formula & symmetry & theory & result \\
\hline
lithium niobate (LiNbO3) & C2/c, monoclinic & PBEsol & unit cell volume (40 atoms) 477.3 Å³ \\
RbBeSb & P-6m2, hexagonal & PET-OMAD-S (machine-learned potential) & unit cell volume 86.01 Å³; number of atoms in the cell 3; volume per atom 28.67 Å³ \\